Calculated properties

Compound	Theory	Remark	Result
cubic SrS(100) on top of kesterite Cu2ZnGeTe4(001)	r2SCAN+rVV10	-	ideal work of separation 0.668 J/m^2; shortest interfacial contact distance 2.32 Å; dipole potential step across the interface -1.64 eV
bcc Cr(100) on top of cubic BaZrO3(100)	r2SCAN+rVV10	this method failed a lab check: work of separation	ideal work of separation 2.59 J/m^2
orthorhombic CaTiO3(001) on top of cubic ZnSe(110)	r2SCAN+rVV10	-	ideal work of separation 1.08 J/m^2; shortest interfacial contact distance 2.01 Å; dipole potential step across the interface -1.71 eV
tetragonal Ta2B(101) on top of 1T'-MoTe2(001)	r2SCAN+rVV10	-	ideal work of separation 1.70 J/m^2; shortest interfacial contact distance 2.67 Å; ΔΦ (Ta2B relative to MoTe2) -1.10 eV
bcc K(111) on top of hexagonal BN(0001)	r2SCAN+rVV10	this method failed a lab check: work of separation	ideal work of separation 0.14 J/m^2
cubic CdTe(110) on top of cubic ScAuSn(110)	r2SCAN+rVV10	-	ideal work of separation 1.52 J/m^2; shortest interfacial contact distance 2.75 Å; dipole potential step across the interface -0.209 eV
Pm-3m Ba3SnO(110) on P63/mmc Ta2GaC(0001)	r2SCAN+rVV10	-	ideal work of separation 1.66 J/m^2; shortest interfacial contact distance 2.57 Å; ΔΦ (Ba3SnO relative to Ta2GaC) -2.68 eV
orthorhombic MoO3(100) on top of cubic AlAs(110)	r2SCAN+rVV10	-	ideal work of separation 0.79 J/m^2; shortest interfacial contact distance 1.79 Å; dipole potential step across the interface 0.98 eV
cubic K2SiF6(110) on top of SiC(110) (F-43m)	r2SCAN+rVV10	-	ideal work of separation 0.388 J/m^2; shortest interfacial contact distance 1.79 Å; dipole potential step across the interface -1.88 eV
cubic GaP(110) on top of tetragonal Ga2AsP(100) [zincblende (110)]	r2SCAN+rVV10	-	work of separation W_sep 2.07 J/m^2; shortest interfacial contact distance 2.35 Å; potential energy step across the interfacial dipole layer 0.03 eV
Ag(111) on top of ζ-Fe2N-type Mo2C(110)	r2SCAN+rVV10	-	ideal work of separation 2.58 J/m^2; work of adhesion (lesser of the work of separation and twice the metal surface energy) 2.48 J/m^2; equilibrium wetting angle θ_eq 0 degrees; separation between the metal and substrate slabs 2.08 Å
tetragonal InGaP2(100) [zincblende (110)] on top of hexagonal InGaO3(11-20)	r2SCAN+rVV10	-	ideal work of separation 1.16 J/m^2; shortest interfacial contact distance 2.05 Å; dipole potential step across the interface 0.77 eV
hexagonal Sm(0001) on top of trigonal SrSb2O6(11-20)	r2SCAN+rVV10	this method failed a lab check: work of separation	ideal work of separation 5.70 J/m^2
β′-TaRu(110) on top of hexagonal TiB2(0001), fit 4	r2SCAN+rVV10	-	ideal work of separation 5.68 J/m^2; shortest interfacial contact distance 2.18 Å; ΔΦ (TaRu relative to TiB2) -1.58 eV
bcc Li(110) on top of monoclinic HfTe3(001)	r2SCAN+rVV10	-	ideal work of separation 1.33 J/m^2; shortest interfacial contact distance 2.74 Å; ΔΦ (Li relative to HfTe3) -1.84 eV
cubic ScPt(111) on top of MoSi2-type TaNi2(110)	r2SCAN+rVV10	-	ideal work of separation 3.63 J/m^2; shortest interfacial contact distance 2.49 Å; ΔΦ (ScPt relative to TaNi2) -0.522 eV